Calculated properties

Within DFT-HSE06, CuV2O6 in P-1 is found to have a volume of the conventional unit cell (9 atoms) of 118.3 Å³ and a volume per atom of 13.15 Å³.

Within DFT-r2SCAN, RbBaTa2Nb3O9 in P4mm is found to have a unit cell volume (32 atoms) of 421.1 Å³.